Simulation summary

Calculations on MgPdTe (space group F-43m) with DFT-r2SCAN yield a calculated band gap including spin-orbit coupling of 0.00 eV.

Calculations on P₂Sn (space group Cmmm) with DFT-HSE06 yield a calculated band gap including spin-orbit coupling of 0.00 eV.

With DFT-r2SCAN, we obtain for Cm₂(CN₂)NCl (space group Cmmm) a calculated band gap including spin-orbit coupling of 1.73 eV.

Calculations on Se₂Te₂Y₃ (space group C2/m) with r2SCAN+rVV10 yield a calculated band gap including spin-orbit coupling of 0.00 eV.

Calculations on V₁₁W₂ (space group R3̄m) with DFT-r2SCAN yield a calculated band gap including spin-orbit coupling of 0.00 eV.

With DFT-HSE06, we obtain for Ca2SnSbN (space group P4/mmm) a calculated band gap including spin-orbit coupling of 0.00 eV.

Calculations on Au₆Ba₅ (space group Cmmm) with DFT-r2SCAN yield a calculated band gap including spin-orbit coupling of 0.00 eV.

With DFT-r2SCAN, we obtain for Au₄Mg₂SnZn (space group R3̄m) a calculated band gap including spin-orbit coupling of 0.00 eV.